Simulation summary

When SrPdO3 (space group Cmcm) is calculated with LDA, the formation energy from the elements is -1.85 eV per atom.
When MnPSe4 (space group C2/m) is calculated with r²SCAN+rVV10, the formation energy from the elements is -0.35 eV per atom.
We ran r2SCAN on Mn2Fe4PtNi5 (space group Pmm2) (remark: doubtful: it relaxed to a cell whose proportions differ from the given one's by over 8%) and found that its formation energy from the elements is -0.17 eV per atom.
We ran r2SCAN on Y3NiAu (space group C2/m) and found that its formation energy from the elements is -0.46 eV per atom.
We ran r2SCAN on Y2CuSi3 (space group P6/mmm) and found that its formation energy from the elements is -0.79 eV per atom.
When Fe2PdPt3 (space group Fddd) is calculated with r2SCAN, the formation energy from the elements is -0.25 eV per atom.
We ran AM05 on GaAlB2Sb4 (space group Cm) and found that its formation energy from the elements is 0.23 eV per atom.
When HgZn2CdSSe3 (space group Cm) is calculated with r2SCAN, the formation energy from the elements is -0.68 eV per atom.
When ScZr2Rh4Zn (space group R-3m) is calculated with LDA (remark: doubtful: it includes the strain energy of another functional's geometry), the formation energy from the elements is -0.84 eV per atom.
We ran PBEsol+D3 on PbMg5Se4Te2 (space group P3m1) (remark: doubtful: it includes the strain energy of another functional's geometry) and found that its formation energy from the elements is -0.92 eV per atom.
We ran r2SCAN on KZnScTe3 (space group Cmcm) and found that its formation energy from the elements is -1.17 eV per atom.
We ran r²SCAN+rVV10 on Eu2GaI (space group P2_1/m) and found that its formation energy from the elements is -1.05 eV per atom.